| Crystal | Symmetry | Functional | Result |
|---|---|---|---|
| full-Heusler ZrCo2Ga | Fm-3m, No. 225 | DFT-PBEsol | unit-cell volume 213.5 Å³; number of atoms in the cell 16 |
| SnSi3CGe3 | Cm, No. 8 | SevenNet-0 (machine-learned potential) | unit-cell volume (Z = 2) 323.9 Å³; volume per atom 20.25 Å³ |